Within HSE06 with spin–orbit coupling, electron transport in orthorhombic Ba2SrTi3O9 (Cmm2) is found to have a thermopower at 900 K for a doping level of 1e+18 cm⁻³ of -668 μV K⁻¹, a thermopower at 900 K for a doping level of 1e+19 cm⁻³ of -470 μV K⁻¹, a thermopower at 900 K for a doping level of 1e+20 cm⁻³ of -276 μV K⁻¹ and a thermopower at 900 K for a doping level of 1e+21 cm⁻³ of -116 μV K⁻¹.
Within r2SCAN with spin–orbit coupling, electrons in Ba2SrBi2 (Cmc21) (remark: The undoped crystal's own electrons and holes change the coefficient by 10 μV/K or more up to 10¹⁸ per cm³ at 900 K, and the second set's often at heavier doping and lower temperature too. Those values hang on the gap, and on giving electrons and holes the same relaxation time. r2SCAN usually makes a gap too narrow. HSE06 gives these bands a gap of 0.88 eV) is found to have a thermopower at 900 K for a doping level of 1e+18 cm⁻³ of -421 μV K⁻¹, a thermopower at 900 K for a doping level of 1e+19 cm⁻³ of -344 μV K⁻¹, a thermopower at 900 K for a doping level of 1e+20 cm⁻³ of -172 μV K⁻¹ and a thermopower at 900 K for a doping level of 1e+21 cm⁻³ of -74 μV K⁻¹.
Within HSE06 with spin–orbit coupling, p-type transport in orthorhombic RbCu2VS4 (Ama2) is found to have a thermopower at 900 K for a doping level of 1e+18 cm⁻³ of 785 μV K⁻¹, a thermopower at 900 K for a doping level of 1e+19 cm⁻³ of 587 μV K⁻¹, a thermopower at 900 K for a doping level of 1e+20 cm⁻³ of 389 μV K⁻¹ and a thermopower at 900 K for a doping level of 1e+21 cm⁻³ of 195 μV K⁻¹.
Electron transport in monoclinic Na5ReO6 (C2/m) was studied in r2SCAN with spin–orbit coupling, where its thermopower at 900 K for a doping level of 1e+18 cm⁻³ equals -794 μV K⁻¹, its thermopower at 900 K for a doping level of 1e+19 cm⁻³ equals -595 μV K⁻¹, its thermopower at 900 K for a doping level of 1e+20 cm⁻³ equals -397 μV K⁻¹ and its thermopower at 900 K for a doping level of 1e+21 cm⁻³ equals -199 μV K⁻¹.
Within HSE06 with spin–orbit coupling, electron transport in trigonal BaCa2MgSi2O8 (P-3) is found to have a thermopower at 900 K for a doping level of 1e+18 cm⁻³ of -526 μV K⁻¹, a thermopower at 900 K for a doping level of 1e+19 cm⁻³ of -330 μV K⁻¹ and a thermopower at 900 K for a doping level of 1e+20 cm⁻³ of -151 μV K⁻¹.
Holes in HgCd2S3 (Cc) was studied in r2SCAN with spin–orbit coupling (remark: The undoped crystal's own electrons and holes change the coefficient by 10 μV/K or more up to 10¹⁸ per cm³ at 900 K, and the second set's often at heavier doping and lower temperature too. Those values hang on the gap, and on giving electrons and holes the same relaxation time. r2SCAN usually makes a gap too narrow. HSE06 gives these bands a gap of 1.51 eV), where its thermopower at 900 K for a doping level of 1e+18 cm⁻³ equals 618 μV K⁻¹, its thermopower at 900 K for a doping level of 1e+19 cm⁻³ equals 530 μV K⁻¹, its thermopower at 900 K for a doping level of 1e+20 cm⁻³ equals 334 μV K⁻¹ and its thermopower at 900 K for a doping level of 1e+21 cm⁻³ equals 149 μV K⁻¹.
Within HSE06 with spin–orbit coupling, p-type transport in orthorhombic titanium(IV) oxysulfate (TiO(SO4)) (Pnma) is found to have a thermopower at 900 K for a doping level of 1e+18 cm⁻³ of 756 μV K⁻¹, a thermopower at 900 K for a doping level of 1e+19 cm⁻³ of 558 μV K⁻¹, a thermopower at 900 K for a doping level of 1e+20 cm⁻³ of 358 μV K⁻¹ and a thermopower at 900 K for a doping level of 1e+21 cm⁻³ of 154 μV K⁻¹.
Within r2SCAN with spin–orbit coupling, electron transport in rhombohedral thallous oxide (Tl2O) (R-3m) (remark: The undoped crystal's own electrons and holes change the coefficient by 10 μV/K or more up to 10¹⁸ per cm³ at 600 K and up to 10¹⁹ at 900 K, and the second set's often at heavier doping and lower temperature too. Those values hang on the gap, and on giving electrons and holes the same relaxation time. r2SCAN usually makes a gap too narrow. HSE06 gives these bands a gap of 0.89 eV) is found to have a thermopower at 900 K for a doping level of 1e+18 cm⁻³ of -226 μV K⁻¹, a thermopower at 900 K for a doping level of 1e+19 cm⁻³ of -366 μV K⁻¹, a thermopower at 900 K for a doping level of 1e+20 cm⁻³ of -223 μV K⁻¹ and a thermopower at 900 K for a doping level of 1e+21 cm⁻³ of -84 μV K⁻¹.
Holes in BaCaTe2 (R-3m) was studied in HSE06 with spin–orbit coupling, where its thermopower at 900 K for a doping level of 1e+18 cm⁻³ equals 604 μV K⁻¹, its thermopower at 900 K for a doping level of 1e+19 cm⁻³ equals 407 μV K⁻¹, its thermopower at 900 K for a doping level of 1e+20 cm⁻³ equals 220 μV K⁻¹ and its thermopower at 900 K for a doping level of 1e+21 cm⁻³ equals 81 μV K⁻¹.
Electron transport in rhombohedral La3YS6 (R-3) was studied in HSE06 with spin–orbit coupling, where its thermopower at 900 K for a doping level of 1e+18 cm⁻³ equals -749 μV K⁻¹, its thermopower at 900 K for a doping level of 1e+19 cm⁻³ equals -551 μV K⁻¹, its thermopower at 900 K for a doping level of 1e+20 cm⁻³ equals -352 μV K⁻¹ and its thermopower at 900 K for a doping level of 1e+21 cm⁻³ equals -148 μV K⁻¹.
Within r2SCAN with spin–orbit coupling, p-type transport in tetragonal tungsten digermanide (WGe2) (I4/mmm) (remark: The undoped crystal's own electrons and holes change the coefficient by 10 μV/K or more up to 10²¹ per cm³ at 300 K, up to 10²¹ at 600 K and up to 10²¹ at 900 K, and the second set's often at heavier doping and lower temperature too. Those values, of which some even have their sign reversed, hang on the overlap, and on giving electrons and holes the same relaxation time. HSE06 gives these bands no gap) is found to have a thermopower at 900 K for a doping level of 1e+18 cm⁻³ of -18 μV K⁻¹, a thermopower at 900 K for a doping level of 1e+19 cm⁻³ of -18 μV K⁻¹, a thermopower at 900 K for a doping level of 1e+20 cm⁻³ of -16 μV K⁻¹ and a thermopower at 900 K for a doping level of 1e+21 cm⁻³ of 3 μV K⁻¹.
Electron transport in tetragonal barium tungstate was studied in r2SCAN with spin–orbit coupling, where its thermopower at 900 K for a doping level of 1e+18 cm⁻³ equals -831 μV K⁻¹, its thermopower at 900 K for a doping level of 1e+19 cm⁻³ equals -632 μV K⁻¹, its thermopower at 900 K for a doping level of 1e+20 cm⁻³ equals -434 μV K⁻¹ and its thermopower at 900 K for a doping level of 1e+21 cm⁻³ equals -236 μV K⁻¹.
Electron transport in orthorhombic Mg3HgSe4 (Pmn21) was studied in r2SCAN with spin–orbit coupling, where its thermopower at 900 K for a doping level of 1e+18 cm⁻³ equals -446 μV K⁻¹, its thermopower at 900 K for a doping level of 1e+19 cm⁻³ equals -253 μV K⁻¹ and its thermopower at 900 K for a doping level of 1e+20 cm⁻³ equals -99 μV K⁻¹.
Electron transport in cubic pyrochlore silver antimonate was studied in r2SCAN with spin–orbit coupling (remark: The undoped crystal's own electrons and holes change the coefficient by 10 μV/K or more up to 10¹⁸ per cm³ at 900 K, and the second set's often at heavier doping and lower temperature too. Those values hang on the gap, and on giving electrons and holes the same relaxation time. r2SCAN usually makes a gap too narrow. HSE06 gives these bands a gap of 2.00 eV), where its thermopower at 900 K for a doping level of 1e+18 cm⁻³ equals -396 μV K⁻¹, its thermopower at 900 K for a doping level of 1e+19 cm⁻³ equals -268 μV K⁻¹ and its thermopower at 900 K for a doping level of 1e+20 cm⁻³ equals -104 μV K⁻¹.
P-type transport in tetragonal BiZnO2F (P4mm) was studied in r2SCAN with spin–orbit coupling, where its thermopower at 900 K for a doping level of 1e+18 cm⁻³ equals 706 μV K⁻¹, its thermopower at 900 K for a doping level of 1e+19 cm⁻³ equals 512 μV K⁻¹, its thermopower at 900 K for a doping level of 1e+20 cm⁻³ equals 314 μV K⁻¹ and its thermopower at 900 K for a doping level of 1e+21 cm⁻³ equals 123 μV K⁻¹.
P-type transport in orthorhombic Sr3Rh8B6 (Fmmm) was studied in r2SCAN with spin–orbit coupling (remark: The undoped crystal's own electrons and holes change the coefficient by 10 μV/K or more up to 10²¹ per cm³ at 300 K, up to 10²¹ at 600 K and up to 10²¹ at 900 K, and the second set's often at heavier doping and lower temperature too. Those values, of which some even have their sign reversed, hang on the overlap, and on giving electrons and holes the same relaxation time. r2SCAN can close a real gap. HSE06 gives these bands no gap), where its thermopower at 900 K for a doping level of 1e+18 cm⁻³ equals 2 μV K⁻¹, its thermopower at 900 K for a doping level of 1e+19 cm⁻³ equals 2 μV K⁻¹, its thermopower at 900 K for a doping level of 1e+20 cm⁻³ equals 2 μV K⁻¹ and its thermopower at 900 K for a doping level of 1e+21 cm⁻³ equals -4 μV K⁻¹.
Within r2SCAN with spin–orbit coupling, electron transport in triclinic In2SiS3 (P-1) (remark: The undoped crystal's own electrons and holes change the coefficient by 10 μV/K or more up to 10¹⁸ per cm³ at 900 K, and the second set's often at heavier doping and lower temperature too. Those values hang on the gap, and on giving electrons and holes the same relaxation time. r2SCAN usually makes a gap too narrow. HSE06 gives these bands a gap of 1.02 eV) is found to have a thermopower at 900 K for a doping level of 1e+18 cm⁻³ of -327 μV K⁻¹, a thermopower at 900 K for a doping level of 1e+19 cm⁻³ of -446 μV K⁻¹, a thermopower at 900 K for a doping level of 1e+20 cm⁻³ of -260 μV K⁻¹ and a thermopower at 900 K for a doping level of 1e+21 cm⁻³ of -99 μV K⁻¹.
Within r2SCAN with spin–orbit coupling, p-type transport in tetragonal KNaO (P4/nmm) is found to have a thermopower at 900 K for a doping level of 1e+18 cm⁻³ of 929 μV K⁻¹, a thermopower at 900 K for a doping level of 1e+19 cm⁻³ of 731 μV K⁻¹, a thermopower at 900 K for a doping level of 1e+20 cm⁻³ of 533 μV K⁻¹ and a thermopower at 900 K for a doping level of 1e+21 cm⁻³ of 337 μV K⁻¹.
P-type transport in tetragonal Ag2HgSiTe4 (I-42m) was studied in HSE06 with spin–orbit coupling, where its thermopower at 900 K for a doping level of 1e+18 cm⁻³ equals -43 μV K⁻¹, its thermopower at 900 K for a doping level of 1e+19 cm⁻³ equals 383 μV K⁻¹, its thermopower at 900 K for a doping level of 1e+20 cm⁻³ equals 236 μV K⁻¹ and its thermopower at 900 K for a doping level of 1e+21 cm⁻³ equals 107 μV K⁻¹.
Within r2SCAN with spin–orbit coupling, electrons in SiSe (Cmc21) (remark: The undoped crystal's own electrons and holes change the coefficient by 10 μV/K or more up to 10¹⁸ per cm³ at 600 K and up to 10¹⁹ at 900 K, and the second set's often at heavier doping and lower temperature too. Those values hang on the gap, and on giving electrons and holes the same relaxation time. r2SCAN usually makes a gap too narrow. HSE06 gives these bands a gap of 1.01 eV) is found to have a thermopower at 900 K for a doping level of 1e+18 cm⁻³ of -214 μV K⁻¹, a thermopower at 900 K for a doping level of 1e+19 cm⁻³ of -371 μV K⁻¹, a thermopower at 900 K for a doping level of 1e+20 cm⁻³ of -218 μV K⁻¹ and a thermopower at 900 K for a doping level of 1e+21 cm⁻³ of -82 μV K⁻¹.
Within r2SCAN with spin–orbit coupling, p-type transport in trigonal TiMo2Se4S2 (P3m1) (remark: The undoped crystal's own electrons and holes change the coefficient by 10 μV/K or more up to 10²⁰ per cm³ at 300 K, up to 10²⁰ at 600 K and up to 10²¹ at 900 K, and the second set's often at heavier doping and lower temperature too. Those values, of which some even have their sign reversed, hang on the overlap, and on giving electrons and holes the same relaxation time. r2SCAN can close a real gap. HSE06 gives these bands a gap of 0.05 eV) is found to have a thermopower at 900 K for a doping level of 1e+18 cm⁻³ of 42 μV K⁻¹, a thermopower at 900 K for a doping level of 1e+19 cm⁻³ of 43 μV K⁻¹, a thermopower at 900 K for a doping level of 1e+20 cm⁻³ of 51 μV K⁻¹ and a thermopower at 900 K for a doping level of 1e+21 cm⁻³ of 94 μV K⁻¹.
Within HSE06 with spin–orbit coupling, electrons in Ba4Se3S (R-3m) is found to have a thermopower at 900 K for a doping level of 1e+18 cm⁻³ of -635 μV K⁻¹, a thermopower at 900 K for a doping level of 1e+19 cm⁻³ of -437 μV K⁻¹, a thermopower at 900 K for a doping level of 1e+20 cm⁻³ of -243 μV K⁻¹ and a thermopower at 900 K for a doping level of 1e+21 cm⁻³ of -82 μV K⁻¹.
Within r2SCAN with spin–orbit coupling, electron transport in tetragonal NaCuO (I4/mmm) is found to have a thermopower at 900 K for a doping level of 1e+18 cm⁻³ of -700 μV K⁻¹, a thermopower at 900 K for a doping level of 1e+19 cm⁻³ of -502 μV K⁻¹, a thermopower at 900 K for a doping level of 1e+20 cm⁻³ of -307 μV K⁻¹ and a thermopower at 900 K for a doping level of 1e+21 cm⁻³ of -124 μV K⁻¹.
Holes in alpha-quartz-type GaAsO4 (P3121) was studied in r2SCAN with spin–orbit coupling (remark: The holes are so heavy that they may hop rather than move in bands, which the calculation assumes), where its thermopower at 900 K for a doping level of 1e+18 cm⁻³ equals 898 μV K⁻¹, its thermopower at 900 K for a doping level of 1e+19 cm⁻³ equals 700 μV K⁻¹, its thermopower at 900 K for a doping level of 1e+20 cm⁻³ equals 502 μV K⁻¹ and its thermopower at 900 K for a doping level of 1e+21 cm⁻³ equals 302 μV K⁻¹.